When Ca3Mn2SbO9 [P-1] is calculated with r²SCAN+U, the total spin magnetic moment with spin-orbit coupling is 7.00 μB per formula unit.
We ran DFT-r2SCAN on La5CuPb3 [P63/mcm, #193] and found that its total spin magnetic moment with spin-orbit coupling is 1.87 μB per formula unit.
When TlSn5Br12 [C2/m] is calculated with r²SCAN+rVV10, the total spin magnetic moment with spin-orbit coupling is 0.99 μB per formula unit.
When Tl5Cd2Cl12 [C2/m, #12] is calculated with r²SCAN+rVV10, the total spin magnetic moment with spin-orbit coupling is 0.98 μB per formula unit.